Calculated properties

Ag3 Cd3 Y2 in R3m by r²SCAN → real part of the relative permittivity at 633 nm -7.2, absorptive part ε_2 of the complex permittivity for 633 nm light 9.0
Ti4AuZnN2 in P-6m2 by r²SCAN → NN Ti–N separation 2.07 Å, NN Ti–Zn separation 2.80 Å, NN Ti–Au separation 2.85 Å
Ge(110) on hexagonal Si₃N₄(101̄0) by r2SCAN+rVV10 → interface separation energy 2.31 J m⁻², shortest nearest-neighbour distance across the interface 1.91 Å, interface dipole barrier -0.869 eV
Ga1 O1 P1 Zn1 in Pca2₁ by HSE → transverse elastic wave velocity in the polycrystal 3.175 km s⁻¹, Θ_D (elastic) 420.5 K
C₈H₉NO₂S in P1̄ by r2SCAN+rVV10 → stiffness coefficient c24 1.9 GPa, stiffness coefficient c25 4.0 GPa, stiffness coefficient c26 1.2 GPa, stiffness coefficient c34 -5.0 GPa, stiffness coefficient c35 7.4 GPa, stiffness coefficient c36 -1.2 GPa
diamond-cubic C in Fd3̄m, Au hopping between interstitial positions, 1+ charge state by r²SCAN → migration barrier in all three dimensions 5.06 eV
glassy Si-La-Zr-B-O (cation ratio Si:La:Zr:B = 50:26:16:8) by r²SCAN (remark: a learned potential made the glass) → dielectric constant κ (static) 11.7
Fe5 Pt2 in C2/m, double counting: fixed, bands: r2scan, kelvin: 600 by r2SCAN+DMFT at 600 K with a fixed double counting → magnetic-ion contribution to the states at the poorer edge of the DMFT gap (0 if there is no gap or a wide band sets it) 0.00 %, site-averaged persistent magnetic moment μ_Fe in DMFT 2.33 Bohr magnetons
BaLaMnSe4 in Cmcm by r2SCAN with spin–orbit coupling → magnetocrystalline anisotropy coefficient 0.052 MJ/m³, magnetocrystalline anisotropy energy 0.061 meV per magnetic atom, magnetocrystalline anisotropy field μ₀H_A 0.53 T, magnetic hardness parameter κ 1.03, theoretical limit of the magnetic energy product (BH)_max 12 kJ/m³, spin magnetization μ₀M 0.25 T
Pt/β-Ga₂O₃(100) by r2SCAN with HSE06 band edges (remark: this method failed its lab check) → n-type Schottky barrier 1.11 eV, p-type Schottky barrier 3.07 eV; vs measured: Pt on Ga2O3 (β): Schottky barrier for electrons = 1.01 eV (3e+17 carriers per cm³, n-type, ideality factor 1.07, I-V)
Mo3 O14 P2 Sr1 in P2₁/m, T/K = 300 by r2SCAN+U → κ_L along a 1.2 W/mK
3R-NbSe₂, uniaxial ε_[112̄0] = -1.5%, ε_⊥ = 0 by r2SCAN+D3(BJ) → DOS near E_F (about ±0.2 eV) 0.890 states/eV per atom, average electron speed at the Fermi level 2.420 10⁵ m/s, energy relative to the unstrained structure 2.417 meV per atom, uniaxial stress (+ tensile, − compressive) -2.445 GPa
SrTcO3 in Pnma, u: 4.0, j: 0.53, double counting: following, bands: r2scan, kelvin: 600 by r2SCAN+DMFT at 600 K with U = 4 eV and J = 0.53 eV → magnetic-ion contribution to the states at the poorer edge of the DMFT gap (0 if there is no gap or a wide band sets it) 72 %
Er4 Sb3 in I4̄3d by r2SCAN+rVV10 → optical reflectivity R at 450 nm 38 %, optical reflectivity R at 550 nm 33 %, optical reflectivity R at 633 nm 41 %, optical reflectivity R at 650 nm 41 %
O4 Ti3 in Pnma by r²SCAN → K_0 267 GPa
Cr1 Te5 in P2/m by r2SCAN+rVV10 → V/N 29 Å³/atom
Ba6Te3SeS2 in C2/m, at 300 K by r2SCAN+rVV10 → lattice contribution to the thermal conductivity 3.4 W/mK, lattice thermal conductivity κ_l in the absence of isotopic disorder 3.4 W/mK, κ_lat (grain size 100 nm) 2.3 W/mK, lattice thermal diffusivity 3.2 mm²/s, C_V/V 1.06 MJ/(m³ K), heat-capacity-weighted anharmonic linewidth (% of frequency) 1.7
Cu3 Ir1 La6 O16 Sr2 in C2/m by r²SCAN → theoretical bandgap 0.3 eV
Ge4 Pd4 Pt5 in I4/m by r²SCAN → optical reflectivity R at 450 nm 48 %, optical reflectivity R at 550 nm 50 %, optical reflectivity R at 633 nm 52 %, optical reflectivity R at 650 nm 53 %
LaCu4In in F-43m, -1% biaxial strain in the (001) plane by PET-OMat-S (machine-learned potential) → lowest zone-center optical phonon frequency (negative if imaginary) 99.80 1/cm
S3 Ti1 in P2₁/m, Ti monovacancy by r2SCAN+rVV10 with HSE06 band edges → unpaired electron count at charge -1 1, unpaired electron count at charge -2 0.00
C₁₄H₃₀N₂O₁₄ in P1̄ by r2SCAN+rVV10 → electron effective mass at 6° from the c axis 3.8 m₀, effective electron mass at 7° to the a* axis 14 m₀
rock-salt SrSe in Fm-3m, electrons by r2SCAN with spin–orbit coupling → thermoelectric power at 900 K and a carrier density of 1e+18 cm⁻³ -634 μV K⁻¹, thermoelectric power at 900 K and a carrier density of 1e+19 cm⁻³ -436 μV K⁻¹, thermoelectric power at 900 K and a carrier density of 1e+20 cm⁻³ -243 μV K⁻¹, thermoelectric power at 900 K and a carrier density of 1e+21 cm⁻³ -86 μV K⁻¹
junction between CdSSe (Se content 62.5%) and ZnTe, pseudomorphic on GaSb(001) by HSE06 with spin–orbit coupling → CBM of the second layer relative to the first layer 1.303 eV, VBM of the first layer relative to the second layer -0.885 eV, theoretical E_g(first layer) 1.541 eV, theoretical E_g(second layer) 1.959 eV
Ni1 O9 Os2 Sr3 in P3̄m1 by r2SCAN+U → energy offset ΔE to the next same-spin valence band 0.00 eV
Mn1 O6 Pd3 in Cmmm by PBEsol+U → highest polar longitudinal optical phonon frequency 702 1/cm
β-W(100) on Nb₃Au(100) by r2SCAN+rVV10 → interface separation energy 6.57 J m⁻², shortest nearest-neighbour distance across the interface 2.50 Å, ΔΦ (film relative to the substrate) 1.04 eV
Ga4 Mg1 Rh5 in P4/mmm by r²SCAN → L* value 75, CIELAB a* -1, colour coordinate b* 1, chroma in the CIE L*a*b* colour space 1
Al2 B2 Nb3 W1 in P3m1 by MS-B86bl → DOS near E_F (about ±0.2 eV) 0.364 states/eV per atom
BiInSe3 in R3m by G0W0@r2SCAN (with r2SCAN's spin-orbit coupling added) → smallest direct bandgap in single-shot GW (G₀W₀) with spin–orbit effects 0.81 eV, theoretical difference between the direct and fundamental band gaps (G0W0+SOC) 0.06 eV
Ni2 Pt4 Si3 in I4/mmm by r²SCAN → V/N 14 Å³/atom
Sn1 Sr5 Te6 in C2/m, T/K = 300 by r2SCAN+rVV10 → third- to second-order force ratio F_3/F_2 in percent at classical thermal displacements 22, percentage contribution of four-phonon processes to the scattering of heat-carrying phonons 21